First-principles data

According to DFT-r2SCAN, the (0 0 1) Ni3 Pt1 Y4 surface [Pm, #6] (Y-terminated, with Pt beneath) has a vacuum work function of 2.5 eV.
According to DFT-r2SCAN, the (0 0 1) B1 Nb1 Ta1 surface [Cmcm, #63] (B1 Nb1 Ta1-terminated, with B1 Nb1 Ta1 beneath) has a vacuum work function of 3.6 eV.
At the r2SCAN+SOC level, the (311) surface of fluorite-type PtAl2 [Fm-3m] (3.6 Å film) shows a vacuum work function of 4.3 eV.
According to DFT-r2SCAN, the (0 0 1) Ge2 Nd1 Rh2 surface [I4/mmm, #139] (Ge-terminated, with 2 Rh beneath) has a vacuum work function of 4.6 eV.